{"formula": "K3HoSi3O9", "sg": "No. 31", "xc": "DFT (r2SCAN)", "mean Bader atomic volume of potassium [Å³]": 20.5, "mean Bader atomic volume of holmium [Å³]": 13.1, "mean Bader atomic volume of silicon [Å³]": 2.8, "mean Bader atomic volume of oxygen [Å³]": 17.8}